First-principles data

Crystal & Symmetry & Theory & Maximum clamped-ion Pockels coefficient [pm/V] \\
\hline
orthorhombic barium metatitanate & - & r2SCAN & 2.99 \\
As2Se2S & R3m, rhombohedral & r2SCAN and r2SCAN+rVV10 & 3.35 \\